Q: What does r²SCAN give for LiPtInO4 in Imma?
A: The convex hull distance ΔE_hull is 47 meV/atom, the cohesive energy is 4.44 eV per atom, the ρ is 7.29 g/cm3 and the formation energy per atom including spin-orbit coupling is -1.445 eV per atom.

Q: What does r²SCAN give for BaPdPuS3 in P21/m?
A: The convex hull distance ΔE_hull is 0.0 meV/atom, the cohesive energy is 4.86 eV per atom, the ρ is 6.85 g/cm3 and the formation energy per atom including spin-orbit coupling is -1.823 eV per atom.

Q: What does r²SCAN give for Ba4InTaO8 in Cmmm?
A: The convex hull distance ΔE_hull is 0.0 meV/atom, the cohesive energy is 5.89 eV per atom, the ρ is 6.97 g/cm3 and the formation energy per atom including spin-orbit coupling is -2.949 eV per atom.

Q: What does r²SCAN give for AcRhTcO6 in P312?
A: The convex hull distance ΔE_hull is 43 meV/atom, the cohesive energy is 5.59 eV per atom, the ρ is 6.93 g/cm3 and the formation energy per atom including spin-orbit coupling is -2.008 eV per atom.

Task: estimate the r²SCAN+rVV10 result for K5AgI4 in I4/mmm.
Answer: convex hull distance ΔE_hull 65 meV/atom, cohesive energy 2.65 eV per atom, ρ 3.17 g/cm3 and formation energy per atom including spin-orbit coupling -1.277 eV per atom

Q: What does r²SCAN give for RaSrAmSbO6 in P-1?
A: The convex hull distance ΔE_hull is 28 meV/atom, the cohesive energy is 5.19 eV per atom, the ρ is 8.29 g/cm3 and the formation energy per atom including spin-orbit coupling is -2.689 eV per atom.

Q: What does r²SCAN+rVV10 give for BaThAs2 in R-3m?
A: The convex hull distance ΔE_hull is 0.0 meV/atom, the cohesive energy is 5.26 eV per atom, the ρ is 6.81 g/cm3 and the formation energy per atom including spin-orbit coupling is -1.590 eV per atom.

Q: What does r²SCAN+rVV10 give for AgGaTeSe in Cc?
A: The convex hull distance ΔE_hull is 12 meV/atom, the cohesive energy is 3.25 eV per atom, the ρ is 5.86 g/cm3 and the formation energy per atom including spin-orbit coupling is -0.393 eV per atom.

Q: What does r²SCAN give for TaNiGa in F-43m?
A: The convex hull distance ΔE_hull is 0.0 meV/atom, the cohesive energy is 5.55 eV per atom, the ρ is 11.1 g/cm3 and the formation energy per atom including spin-orbit coupling is -0.395 eV per atom.

Task: estimate the r²SCAN+U result for Rb2GaPuCl6 in P21/c.
Answer: convex hull distance ΔE_hull 77 meV/atom and ρ 3.54 g/cm3

Task: estimate the r²SCAN+rVV10 result for PdSO4 (palladous sulfate) in Cc.
Answer: convex hull distance ΔE_hull 29 meV/atom, cohesive energy 4.22 eV per atom and ρ 4.15 g/cm3

Measurements on Mg2SnO4 (Fd-3m) find a density of 4.74 g/cm³.
Q: What does r²SCAN give for normal spinel Mg2SnO4 in Fd-3m?
A: The convex hull distance ΔE_hull is 37 meV/atom, the cohesive energy is 5.05 eV per atom, the ρ is 4.88 g/cm3 and the formation energy per atom including spin-orbit coupling is -2.471 eV per atom.